Task: estimate the r2SCAN result for trigonal calcium magnesium phosphide CaMg2P2 (space group P-3m1).
Answer: volumetric mass density 2.32 g/cm^3, E_compound − E_competing phases -109 meV atom⁻¹ and cohesive energy Ec 3.60 eV atom⁻¹

Task: estimate the r²SCAN+rVV10 result for ZnSn2SiO5 (space group I4mm).
Answer: volumetric mass density 5.92 g/cm^3, E_compound − E_competing phases 277 meV atom⁻¹ and cohesive energy Ec 4.85 eV atom⁻¹